strontium bismuth niobium oxide (Sr2BiNbO6) [Pmm2, orthorhombic] / rVV10 / unit cell volume: 171.4 Å³ / number of atoms in the cell: 10
mercury cadmium sulfide (HgCdS2) [P-4m2, tetragonal] / r²SCAN / conventional cell volume: 102.8 Å³ / number of atoms in the cell: 4
Fe-Co-Al compound Fe4Co5Al3 [Imm2, orthorhombic] / HSE06 (remark: doubtful) / conventional cell volume (24 atoms): 284.7 Å³
SiSn [P3m1] / MACE-MPA-0 (machine-learned potential) / unit cell volume (8 atoms): 219.8 Å³
RbGaGeBr6 [P312, trigonal] / SCAN+rVV10 / volume of the conventional unit cell: 307.4 Å³ / number of atoms in the cell: 9
Hf-Au-In compound Hf4AuIn3 [I4/mmm, tetragonal] / BEEF-vdW / cell volume V: 339.5 Å³ / number of atoms in the cell: 16 / volume per atom: 21.22 Å³
TiSn2SiO8 [C2/m] / MACE-MPA-0 (machine-learned potential) / cell volume: 260.8 Å³ / number of formula units Z: 2
β-Mg3As2 [P-3m1] / r²SCAN / conventional cell volume: 105.9 Å³ / number of formula units Z: 1
InSb3Se2Te4 [R3m, rhombohedral] / SevenNet-0+D3(BJ) (machine-learned potential) / volume of the unit cell (hexagonal axes, 30 atoms): 876.8 Å³
LiAlC2O6 [R-3, rhombohedral] / r²SCAN-L / unit cell volume (hexagonal axes, 30 atoms): 258.7 Å³ / volume per atom: 8.622 Å³
Eu-La-Zn-Sn compound EuLaZn5Sn [Cmcm, orthorhombic] / PBE+U / volume of the conventional unit cell: 716.5 Å³ / number of atoms in the cell: 32 / volume per atom: 22.39 Å³
mercury(I) fluoride (HgF) [I4/mmm, tetragonal] / r²SCAN+rVV10 / unit-cell volume: 142.9 Å³ / number of atoms in the cell: 8